{"formula": "monoclinic Bi2Ag4Mg", "sg": "C2/m", "xc": "r2SCAN+rVV10", "energy above the convex hull of competing phases [meV per atom]": 27, "density of states at the Fermi level [per eV per atom]": 0.26}
{"formula": "triclinic GdGe39AsSe32S7", "sg": "P1", "xc": "r²SCAN", "energy above the convex hull of competing phases [meV per atom]": 97}